First-principles data

Task: estimate the DFT (r2SCAN) result for orthorhombic ZnPtY [Pnma] (remark: metallic, and in good metals electrons carry most of the heat).
Answer: bulk over shear modulus 3.78, longitudinal sound speed 3.92 km/s, transverse sound speed 1.73 km/s, mean sound speed 1.96 km/s, Debye temperature 217 K and minimum lattice thermal conductivity 0.57 W/(m K)

Task: estimate the hybrid DFT (HSE06) result for tetragonal La₂CaTe₄ [I4̄2d].
Answer: energy of formation -1.84 eV per atom

Task: estimate the DFT-PBEsol result for monoclinic ordered IrSnSe₀.₅S₀.₅ [Pc] (2 + 2 superlattice).
Answer: computed band gap 0.58 eV

Task: estimate the r2SCAN+U result for tetragonal ScCu₃Ba₂O₆ [P4/mmm].
Answer: field gradient Vzz (Ba) 14.4 ×10²¹ V/m², field gradient's asymmetry (Ba) 0.00, quadrupole coupling size (Ba) 82.1 MHz, highest NQR line (Ba) 41.0 MHz, field gradient Vzz (Sc) 0.22 ×10²¹ V/m² and field gradient's asymmetry (Sc) 0.00